HSE gives lithium gallium diselenide [Pna2<sub>1</sub>, no. 33] a net magnetic moment per f.u. of 0.00 μ_B.

r²SCAN gives YBO<sub>2</sub>Se [Cmc2<sub>1</sub>, no. 36] a net magnetic moment of 0.00 μB/formula unit.

r2SCAN+rVV10 predicts that SrZnBiH [P4/nmm, no. 129] has a net moment of 0.00 μB/formula unit.

r²SCAN predicts that ThCN [C2/m] has a net moment of 0.00 μB/formula unit.

r²SCAN predicts that LaEuIr<sub>4</sub> [F-43m, no. 216] has a net moment of 6.23 μB/formula unit.

r2SCAN+rVV10 gives MgSnSe [P4/nmm, no. 129] a net magnetic moment of 0.00 μB/formula unit.

r²SCAN gives NaMg9Ag2 [I41/amd] a total magnetic moment of 0.00 μB/formula unit.

r²SCAN predicts that Ti<sub>6</sub>Ga<sub>2</sub>N [Fm-3m, no. 225] (remark: the magnetic order is undecided) has a total magnetic moment of 1.02 μB/formula unit.